When tetragonal V4Mo3Pd (P4/mmm, tetragonal) is calculated with DFT (r2SCAN), the plasma energy is 3.60 eV, the square root of the mean-square Fermi velocity is 3.23 ×10⁵ m/s, the bulk resistivity × electron mean free path is 13.7 ×10⁻¹⁶ Ω m², the lowest Drude plasma frequency is 3.51 eV, the maximum plasma energy ħω_p is 3.79 eV and the figure of merit ρλ along the optimal transport axis is 11.8 ×10⁻¹⁶ Ω m².
We ran DFT (r2SCAN) on orthorhombic Zr2V2FeCo (Amm2, orthorhombic) and found that its plasma energy is 1.36 eV, its square root of the mean-square Fermi velocity is 1.14 ×10⁵ m/s, its bulk resistivity × electron mean free path is 33.4 ×10⁻¹⁶ Ω m², its lowest Drude plasma frequency is 1.12 eV, its maximum plasma energy ħω_p is 1.60 eV and its figure of merit ρλ along the optimal transport axis is 26.7 ×10⁻¹⁶ Ω m².
We ran DFT (r2SCAN) on tetragonal ScHfAg4 (P4/mmm, tetragonal) and found that its plasma energy is 3.20 eV, its square root of the mean-square Fermi velocity is 5.21 ×10⁵ m/s, its bulk resistivity × electron mean free path is 26.8 ×10⁻¹⁶ Ω m², its lowest Drude plasma frequency is 1.81 eV, its maximum plasma energy ħω_p is 3.71 eV and its figure of merit ρλ along the optimal transport axis is 20.0 ×10⁻¹⁶ Ω m².
When orthorhombic MgRh5Al6 (Immm, orthorhombic) is calculated with DFT (r2SCAN), the plasma energy is 3.78 eV, the square root of the mean-square Fermi velocity is 5.07 ×10⁵ m/s, the bulk resistivity × electron mean free path is 19.7 ×10⁻¹⁶ Ω m², the lowest Drude plasma frequency is 3.43 eV, the maximum plasma energy ħω_p is 4.10 eV and the figure of merit ρλ along the optimal transport axis is 17.5 ×10⁻¹⁶ Ω m².
When MgNbFe4 (F-43m) is calculated with DFT (r2SCAN), the plasma energy is 3.05 eV, the square root of the mean-square Fermi velocity is 3.92 ×10⁵ m/s, the bulk resistivity × electron mean free path is 22.3 ×10⁻¹⁶ Ω m² and the degree of transport spin polarisation is 40 %.
We ran DFT (r2SCAN) on tetragonal ordered RuSn0.5Si0.5 (P4/mmm, tetragonal) and found that its plasma energy is 5.22 eV, its square root of the mean-square Fermi velocity is 7.37 ×10⁵ m/s, its bulk resistivity × electron mean free path is 14.3 ×10⁻¹⁶ Ω m², its lowest Drude plasma frequency is 4.42 eV, its maximum plasma energy ħω_p is 5.57 eV and its figure of merit ρλ along the optimal transport axis is 12.6 ×10⁻¹⁶ Ω m².
We ran DFT (r2SCAN) on orthorhombic Zr3Ni6Ge5 (Pmmn, orthorhombic) and found that its plasma energy is 2.19 eV, its square root of the mean-square Fermi velocity is 2.44 ×10⁵ m/s, its bulk resistivity × electron mean free path is 27.5 ×10⁻¹⁶ Ω m², its lowest Drude plasma frequency is 1.47 eV, its maximum plasma energy ħω_p is 3.00 eV and its figure of merit ρλ along the optimal transport axis is 16.0 ×10⁻¹⁶ Ω m².
When trigonal Cm2SiI2 (P-3m1, trigonal) is calculated with r²SCAN+rVV10, the plasma energy is 1.40 eV, the square root of the mean-square Fermi velocity is 4.55 ×10⁵ m/s, the bulk resistivity × electron mean free path is 128 ×10⁻¹⁶ Ω m², the lowest Drude plasma frequency is 0.26 eV, the maximum plasma energy ħω_p is 1.71 eV and the figure of merit ρλ along the optimal transport axis is 86.3 ×10⁻¹⁶ Ω m².
We ran DFT (r2SCAN) on Ba3CaZn8 (P3m1) and found that its plasma energy is 3.17 eV, its square root of the mean-square Fermi velocity is 4.40 ×10⁵ m/s, its bulk resistivity × electron mean free path is 22.9 ×10⁻¹⁶ Ω m², its lowest Drude plasma frequency is 2.72 eV, its maximum plasma energy ħω_p is 3.38 eV and its figure of merit ρλ along the optimal transport axis is 20.6 ×10⁻¹⁶ Ω m².
We ran DFT (r2SCAN) on YbNb(PO4)2 (C2/m) and found that its plasma energy is 0.44 eV, its square root of the mean-square Fermi velocity is 0.33 ×10⁵ m/s, its bulk resistivity × electron mean free path is 117 ×10⁻¹⁶ Ω m², its lowest Drude plasma frequency is 0.24 eV, its maximum plasma energy ħω_p is 0.54 eV and its figure of merit ρλ along the optimal transport axis is 79.4 ×10⁻¹⁶ Ω m².
When orthorhombic Sr4Zn3Al (Pmm2, orthorhombic) is calculated with DFT (r2SCAN), the plasma energy is 3.34 eV, the square root of the mean-square Fermi velocity is 4.29 ×10⁵ m/s, the bulk resistivity × electron mean free path is 20.5 ×10⁻¹⁶ Ω m², the lowest Drude plasma frequency is 1.77 eV, the maximum plasma energy ħω_p is 4.34 eV and the figure of merit ρλ along the optimal transport axis is 12.9 ×10⁻¹⁶ Ω m².
We ran DFT (r2SCAN) on tetragonal MgCo8 (I4/mmm, tetragonal) and found that its plasma energy is 5.43 eV, its square root of the mean-square Fermi velocity is 4.62 ×10⁵ m/s, its bulk resistivity × electron mean free path is 10.3 ×10⁻¹⁶ Ω m², its lowest Drude plasma frequency is 5.34 eV, its maximum plasma energy ħω_p is 5.60 eV and its figure of merit ρλ along the optimal transport axis is 6.80 ×10⁻¹⁶ Ω m².